{"formula": "amorphous La2Hf2O7", "case": "interstitial O", "xc": "HSE06", "remark": "this method missed its lab check; a learned potential made the glass; only 3 of 6 sites gave a value", "σ of the vertical level E − EV over sites, q = -2 → -1 [eV]": 0.04}